{"compound": "In5Ni", "space_group": "P4/mmm, No. 123", "method": "PET-OMat-S (machine-learned potential)", "unit cell volume (Z = 1) [Å³]": 141.7}
{"compound": "Ge2Se3", "space_group": "P21/c", "method": "r2SCAN+rVV10", "unit cell volume (Z = 4) [Å³]": 554.4}
{"compound": "CuAu2AgIn", "space_group": "P3m1", "method": "r²SCAN", "unit cell volume [Å³]": 93.58, "number of formula units Z": 1}
{"compound": "Cd2SnPbGe2P2As2", "space_group": "P1, No. 1", "method": "HSE06", "unit cell volume (10 atoms) [Å³]": 244.9}
{"compound": "AuNi", "space_group": "P4/nmm, No. 129", "method": "GGA-PBEsol", "unit cell volume [Å³]": 54.84, "number of atoms in the cell": 4, "volume per atom [Å³]": 13.71}
{"compound": "YGa2", "space_group": "P6/mmm, No. 191", "method": "GGA-PBEsol", "unit cell volume [Å³]": 60.65, "number of atoms in the cell": 3}
{"compound": "Zr2TiNi", "space_group": "P4mm, No. 99", "method": "mBEEF", "unit cell volume (4 atoms) [Å³]": 71.41}
{"compound": "GaAl3N2P2", "space_group": "P3m1, No. 156", "method": "LAK", "unit cell volume [Å³]": 124.7, "number of formula units Z": 1}
{"compound": "ZrTaSi4", "space_group": "F222", "method": "GGA-PBEsol", "unit cell volume [Å³]": 364.3, "number of formula units Z": 4}
{"compound": "BaAlGaPo4", "space_group": "I222, No. 23", "method": "HISS", "unit cell volume (14 atoms) [Å³]": 531.4}
{"compound": "GeTiO4", "space_group": "F-43m, No. 216", "method": "GGA-PBE", "unit cell volume (24 atoms) [Å³]": 555.3, "volume per atom [Å³]": 23.14}
{"compound": "Cu4PdAl5O10", "space_group": "C2/m, No. 12", "method": "r²SCAN", "unit cell volume [Å³]": 400.0, "number of formula units Z": 2, "volume per atom [Å³]": 10.00}